Calculations on the (101̄1) face of rhodochrosite (MnCO₃) (half a plane of MnO₂ termination above CO) with r2SCAN+U yield a filled surface states above valence top of 0.23 eV, an empty surface states below conduction bottom of 0.34 eV and a tensile surface stress averaged over directions of 0.1 N/m. Calculations on WCoSr₂O₆ [P1̄, triclinic] with r2SCAN+U yield a gap slope with pressure of -27.5 meV/GPa, a theoretical gap slope with log volume of 4.11 eV, a theoretical least direct gap slope with log volume of 3.69 eV, a log moment slope with log volume of 0.00 and a hydrostatic bulk modulus of 149 GPa.